First-principles data

- Pb4ZrTi3O12 (I4mm, tetragonal): r²SCANh volume of the unit cell 534.0 Å³, number of atoms in the cell 40
- tetragonal Na3SbS4 (P-421c): r²SCAN+rVV10 volume of the unit cell (16 atoms) 363.2 Å³
- Cu2Ag4ZnO8 (I4/mmm): GAM volume of the unit cell (30 atoms) 468.6 Å³
- gamma′-NbCo3: r2SCAN volume of the unit cell (Z = 1) 46.68 Å³, volume per atom 11.67 Å³
- YNi2Zn (R-3m): SevenNet-l3i5 (machine-learned potential) volume of the unit cell (hexagonal axes, 12 atoms) 203.1 Å³, volume per atom 16.92 Å³
- Mo4SSe5Te2 (P3m1, trigonal): PET-OMat-S+D3(BJ) (machine-learned potential) volume of the unit cell 245.6 Å³, number of atoms in the cell 12
- ZrPtS4 (P2/m, monoclinic): MACE-MPA-0+D3(BJ) (machine-learned potential) volume of the unit cell 121.7 Å³, number of atoms in the cell 6
- BaMg2AgIn (I4mm, tetragonal): r2SCAN volume of the unit cell (10 atoms) 284.4 Å³
- MnCrTe2 (P-3m1): PBE volume of the unit cell 90.68 Å³, number of formula units Z 1
- Sc4ZrAg5 (P4/mmm, tetragonal): optB88-vdW volume of the unit cell 201.3 Å³, number of atoms in the cell 10
- Al3InPAsSb2 (Cm, monoclinic): r2SCAN volume of the unit cell 425.6 Å³, number of formula units Z 2, volume per atom 26.60 Å³
- Ti3C2 MXene (P63/mmc): r2SCAN volume of the unit cell (10 atoms) 123.0 Å³, volume per atom 12.30 Å³
- rocksalt BeO: r2SCAN volume of the unit cell (8 atoms) 47.36 Å³
- Hf2TiN (Cmmm): HSE06 volume of the unit cell (8 atoms) 131.4 Å³
- ScTaN2O (Ima2, orthorhombic): r2SCAN volume of the unit cell (Z = 4) 231.9 Å³
- B4AlSb3As2 (Imm2): r2SCAN volume of the unit cell (20 atoms) 361.7 Å³, volume per atom 18.09 Å³
- hexagonal-diamond Ge (P63/mmc, hexagonal): GFN1-xTB (tight binding) volume of the unit cell 97.39 Å³, number of atoms in the cell 4
- AgInSSe (Cc, monoclinic): PET-OMAD-S (machine-learned potential) volume of the unit cell (Z = 4) 407.7 Å³, volume per atom 25.48 Å³
- Zr5Co2Pd (I4/mcm): r2SCAN volume of the unit cell (32 atoms) 593.9 Å³
- MgCu2SiSe3Te (Cm, monoclinic): HSE06 volume of the unit cell 377.6 Å³, number of atoms in the cell 16
- Be3HgTe2S2 (Cmm2, orthorhombic): WC volume of the unit cell 331.1 Å³, number of formula units Z 2, volume per atom 20.69 Å³
- La2RuI2 (R-3m): r²SCAN+rVV10 volume of the unit cell (hexagonal axes, 15 atoms) 516.0 Å³
- In6PAs2Sb3 (Pm, monoclinic): PBEsol volume of the unit cell 369.5 Å³, number of atoms in the cell 12
- Ba2Ag6SnPb (Amm2, orthorhombic): r2SCAN volume of the unit cell (Z = 2) 529.4 Å³